MoWCu2Sr4O12 (P4/m, #83) / r2SCAN / pressure derivative of the band gap: -25.7 meV/GPa / calculated hydrostatic deformation potential of the gap (dE_g/dlnV): 3.56 eV / logarithmic volume derivative of the magnetic moment: 0.08 / bulk modulus under hydrostatic loading: 139 GPa
C10H14N4O4S (Fdd2, #43) / r2SCAN+rVV10 / pressure derivative of the band gap: -67.6 meV/GPa / calculated hydrostatic deformation potential of the gap (dE_g/dlnV): 1.29 eV / calculated derivative of the smallest direct gap with respect to ln V: 1.19 eV / bulk modulus under hydrostatic loading: 19.0 GPa
In2Ba4Te2S5 (P4/mbm, #127) / r2SCAN+rVV10 / pressure derivative of the band gap: -14.9 meV/GPa / calculated hydrostatic deformation potential of the gap (dE_g/dlnV): 0.57 eV / calculated derivative of the smallest direct gap with respect to ln V: 0.70 eV / bulk modulus under hydrostatic loading: 38.5 GPa
EuCu3Fe4O12 (Im-3) / r2SCAN+U / pressure derivative of the band gap: -4.6 meV/GPa / calculated hydrostatic deformation potential of the gap (dE_g/dlnV): 0.94 eV / calculated derivative of the smallest direct gap with respect to ln V: 1.06 eV / logarithmic volume derivative of the magnetic moment: 0.14 / bulk modulus under hydrostatic loading: 206 GPa
FeMnLaSrO6 (Cm, #8) / r2SCAN+U / pressure derivative of the band gap: 19.0 meV/GPa / calculated hydrostatic deformation potential of the gap (dE_g/dlnV): -3.51 eV / logarithmic volume derivative of the magnetic moment: 0.12 / bulk modulus under hydrostatic loading: 184 GPa
layered LiFeSO5H / r2SCAN+U / pressure derivative of the band gap: -1.4 meV/GPa / calculated hydrostatic deformation potential of the gap (dE_g/dlnV): 0.07 eV / calculated derivative of the smallest direct gap with respect to ln V: 0.09 eV / logarithmic volume derivative of the magnetic moment: 0.04 / bulk modulus under hydrostatic loading: 51.1 GPa
CsSO3F (P21/c, #14) / r2SCAN / pressure derivative of the band gap: 186 meV/GPa / calculated hydrostatic deformation potential of the gap (dE_g/dlnV): -3.16 eV / calculated derivative of the smallest direct gap with respect to ln V: -3.12 eV / bulk modulus under hydrostatic loading: 17.0 GPa
RbH5P2O8 (C2/c, #15) / r2SCAN / pressure derivative of the band gap: 176 meV/GPa / calculated hydrostatic deformation potential of the gap (dE_g/dlnV): -3.23 eV / calculated derivative of the smallest direct gap with respect to ln V: -3.56 eV / bulk modulus under hydrostatic loading: 18.3 GPa